First-principles data

Formula & Symmetry & Method & Remark & Result \\
\hline
WGe2 & I4/mmm & r2SCAN & - & cell volume V (6 atoms) 90.39 Å³ \\
AlIn3P3Sb & Amm2 & PET-OMat-S (machine-learned potential) & - & unit cell volume 353.0 Å³; number of formula units Z 2 \\
potassium dicyanamide (KC2N3) & C2/c & HSE06+D3 & - & cell volume V (Z = 4) 342.0 Å³ \\
iron cobalt silicide Fe3Co3Si2 & R3m & LDA & - & unit-cell volume (hexagonal axes) 247.9 Å³; number of formula units Z 3; volume per atom 10.33 Å³ \\
bixbyite vanadium sesquioxide & - & PET-OMat-S (machine-learned potential) & - & unit cell volume (Z = 16) 878.1 Å³ \\
zirconium iron phosphide ZrFe2P2 & I4/mmm & r2SCAN & - & unit cell volume (Z = 2) 126.0 Å³ \\
Ca-Ru-Ga compound CaRu2Ga2 & I4/mmm & r2SCAN & - & volume of the unit cell (10 atoms) 180.7 Å³; volume per atom 18.07 Å³ \\
iron gallium sulfide FeGaS3 & Cm & r2SCAN+rVV10 & - & cell volume V (Z = 4) 425.0 Å³ \\
MoSTe & P-6m2 & rev-vdW-DF2 & - & cell volume V 127.7 Å³; number of formula units Z 2 \\
C16H14N4 & P21/c & r2SCAN+rVV10 & - & volume of the conventional unit cell 633.1 Å³; number of formula units Z 2; volume per atom 9.310 Å³ \\
Mn2Fe2PdPt & P2/m & MACE-MPA-0 (machine-learned potential) & not the ground state & unit cell volume 82.05 Å³; number of atoms in the cell 6 \\
CHf3N3Zr & P4/mmm & PBEsol & - & volume of the unit cell (8 atoms) 93.88 Å³ \\
Sr-In compound SrIn4 & I4/mmm & r2SCAN & - & volume of the unit cell (10 atoms) 291.8 Å³ \\
CsCuTeBr6 & C2 & r2SCAN+rVV10 & - & unit cell volume (18 atoms) 650.5 Å³; volume per atom 36.14 Å³ \\
Al2CO & Pmc21 & r2SCAN+rVV10 & - & unit cell volume 88.24 Å³; number of formula units Z 2; volume per atom 11.03 Å³ \\
Sr2TiNbO6 & P4/mmm & PBE & - & unit-cell volume (10 atoms) 128.5 Å³; volume per atom 12.85 Å³ \\
AsCrORa & P4/nmm & r2SCAN+rVV10 & - & unit cell volume 194.2 Å³; number of atoms in the cell 8; volume per atom 24.28 Å³ \\
lead calcium molybdenum oxide Pb2CaMoO6 & Fm-3m & SevenNet-0 (machine-learned potential) & - & unit-cell volume 592.3 Å³; number of atoms in the cell 40 \\
thorium monotelluride (ThTe) & Fm-3m & r2SCAN & - & unit-cell volume (Z = 4) 252.4 Å³ \\
Sr-Cu-Sn compound SrCu2Sn & R-3m & PBEsol & - & volume of the conventional unit cell (hexagonal axes) 266.1 Å³; number of atoms in the cell 12; volume per atom 22.18 Å³ \\
chalcopyrite zinc germanium arsenide & - & r2SCAN & - & unit cell volume 360.8 Å³; number of formula units Z 4 \\
calcium gallium arsenide CaGa2As2 & R-3m & r2SCAN+rVV10 & - & unit cell volume (hexagonal axes) 339.6 Å³; number of formula units Z 3 \\
PtAl5 & I4/mcm & r2SCAN & - & conventional cell volume 403.0 Å³; number of atoms in the cell 24; volume per atom 16.79 Å³ \\
AgAuCu2Al8 & C222 & r2SCAN & - & unit cell volume 382.4 Å³; number of atoms in the cell 24 \\
Ag2Ga2SO3 & C2 & SevenNet-l3i5 (machine-learned potential) & - & cell volume (16 atoms) 252.9 Å³; volume per atom 15.80 Å³ \\
Rb6Al3H4F11 & Pmm2 & r2SCAN & - & cell volume V (24 atoms) 462.5 Å³ \\
CdSSeZn & R3m & PET-MAD-S 1.6 (machine-learned potential) & - & cell volume V (hexagonal axes) 575.1 Å³; number of formula units Z 6; volume per atom 23.96 Å³ \\
vanadium tungsten oxide VWO4 & C2/m & r2SCAN+rVV10 & - & volume of the unit cell (24 atoms) 252.2 Å³; volume per atom 10.51 Å³ \\
Sc-Tc compound ScTc & Pm-3m & r2SCAN & - & cell volume V (Z = 1) 33.80 Å³ \\
Mg-Zr-Bi compound MgZrBi & P4/nmm & r2SCAN & - & cell volume V (Z = 2) 146.6 Å³ \\
Ca-Y-Zn-Ga compound CaYZn2Ga4 & Amm2 & PET-OMat-S (machine-learned potential) & - & volume of the unit cell (16 atoms) 311.3 Å³ \\
W3Mo & P2/m & PBE & - & unit cell volume 64.33 Å³; number of formula units Z 1; volume per atom 16.08 Å³ \\